Calculated properties

DFT-PBE gives SiO2 (P6222) a unit cell volume of 128.1 Å³ and a number of formula units Z of 3.
r2SCAN+rVV10 gives HfPt (P4/nmm, No. 129) a unit cell volume (4 atoms) of 74.57 Å³.
PET-OMAD-S+D3(BJ) (machine-learned potential) gives NaVSeS (P-6m2, No. 187) a volume of the unit cell of 131.0 Å³ and a number of formula units Z of 2.
DFT (r2SCAN) predicts that Cs2AuScI6 (P4/mmm, No. 123) has a volume of the conventional unit cell of 423.9 Å³ and a number of atoms in the cell of 10.
RPBE+D3 predicts that SnSiC2 (P3m1, No. 156) has a volume of the conventional unit cell of 53.24 Å³ and a number of formula units Z of 1.
DFT (r2SCAN) predicts that Rb2ThH6 (P-62m, No. 189) has a volume of the unit cell (9 atoms) of 156.4 Å³.
r2SCAN+rVV10 predicts that PtNbMoS6 (P3m1, No. 156) has a conventional cell volume (Z = 1) of 170.5 Å³.
WC predicts that Ni has a conventional cell volume (4 atoms) of 41.75 Å³.
optB88-vdW gives Ir a conventional cell volume of 58.10 Å³, a number of atoms in the cell of 4 and a volume per atom of 14.52 Å³.
DFT-PBEsol predicts that Sc3InN4 (I4/mmm, No. 139) has a unit-cell volume of 184.0 Å³, a number of formula units Z of 2 and a volume per atom of 11.50 Å³.
PET-MAD-S 1.6 (machine-learned potential) gives Cu4SnP4 (P-43m, No. 215) a volume of the unit cell of 163.7 Å³, a number of formula units Z of 1 and a volume per atom of 18.19 Å³.
hybrid DFT (HSE06) gives Y2Ni3TlGe4 (P-4m2, No. 115) a unit-cell volume of 172.9 Å³ and a number of formula units Z of 1.